[r2SCAN with HSE06 band edges] hexagonal Ba₃Te₂O₉ [P6₃/mmc, #194], Sb incorporated on the Te sublattice (Sb_Te): emission bandwidth at room temperature for electron capture by a center of charge 0 = 0.65 eV
[DFT (PBEsol)] cubic PbIn₃Pt₂ [Pn3̄m, #224], interstitial H (Hᵢ): binding energy of an extra hydrogen atom to the host lattice = -0.45 eV, effective volume of one added hydrogen atom = 4.5 Å3, H-induced change in net cell magnetic moment (one atom added) = 0.00 μB
[HSE06 hybrid DFT] tetragonal Cu₂LuDyO₂Se₂ [P4mm, #99] (remark: 4f levels left out): computed E_g = 2.28 eV
[r2SCAN meta-GGA] rhombohedral InRu₄Ti₃ [R3̄m, #166]: 3d-projected electron count per Ti site in the occupied bands = 2.7, band center ε_3d − E_F of occupied Ti states = -2.18 eV, 4d-projected electron count per Ru site in the occupied bands = 7.4, band center ε_4d − E_F of occupied Ru states = -2.26 eV, 5s-projected electron count per In site in the occupied bands = 1.1, band center ε_5s − E_F of occupied In states = -6.47 eV
[r2SCAN+rVV10] monoclinic Bi₃TlTe₂I₆ [Pc, #7], (201) facet: surface energy γ = 0.26 J m-2
[HSE06 hybrid DFT] α-W₂HoKO₈: volume per atom = 13.1 A^3/atom
[r2SCAN meta-GGA] monoclinic PtNiP [P2₁/m, #11]: zz component of the Ni electric-field-gradient tensor in its principal axis system = -2.26 ×10²¹ V/m², Ni quadrupolar asymmetry parameter η_Q = 0.96, magnitude of the Ni quadrupole coupling constant = 8.87 MHz, highest-frequency Ni NQR line = 5.07 MHz, zz component of the P electric-field-gradient tensor in its principal axis system = -1.28 ×10²¹ V/m², P quadrupolar asymmetry parameter η_Q = 0.33
[r2SCAN meta-GGA] cubic MoNi₃Te₄ [P4̄3m, #215]: position of the reflectivity dip = 470 nm, R at the reflectance dip = 37 %
[r2SCAN meta-GGA] Bi3AuO6 [P2/m], (110) surface, ending in O over O and O: outward relaxation of surface O atoms relative to the slab center = -0.33 Å
[HSE06 hybrid DFT] Cu3TiO4 [P2/m]: maximum absolute local magnetic moment on Cu (atomic-sphere integration) = 0.74 μB, maximum absolute local magnetic moment on O (atomic-sphere integration) = 0.12 μB
[r2SCAN meta-GGA] Er5S7 [C2/m]: 5d-projected electron count per Er site in the occupied bands = 1.9, 3p-projected electron count per S site in the occupied bands = 4.7, band center ε_3p − E_F of occupied S states = -4.59 eV
[DFT (PBEsol)] tetragonal Ga₆P₂As₃Sb [P4̄m2, #115]: formation enthalpy = -0.29 eV per atom